Simulation summary

| formula | space group | system | method | highest power factor over relaxation time (300 K) [×10¹⁰ W/(m K² s)] | highest power factor over relaxation time (600 K) [×10¹⁰ W/(m K² s)] | highest power factor over relaxation time (900 K) [×10¹⁰ W/(m K² s)] |
|---|---|---|---|---|---|---|
| rhombohedral C2O6SrZn | R-3, rhombohedral | holes | r2SCAN + spin-orbit coupling | 20 | 29 | 32 |
| monoclinic FO4Sb3 | P21/c, monoclinic | conduction electrons | r2SCAN + spin-orbit coupling | 6.5 | 15 | 26 |